Simulation summary

[r2SCAN] CaGdPt2 in P4/mmm: cell volume V (Z = 1) = 85.88 Å³, volume per atom = 21.47 Å³
[HSE06] Ag3Ge in Pm-3m: cell volume V = 70.62 Å³, number of formula units Z = 1, volume per atom = 17.65 Å³
[PBEsol] RuNiGe2 in P21: cell volume V = 105.8 Å³, number of formula units Z = 2
[PBEsol] Pd4GeTi in P-6m2: cell volume V (Z = 1) = 88.60 Å³, volume per atom = 14.77 Å³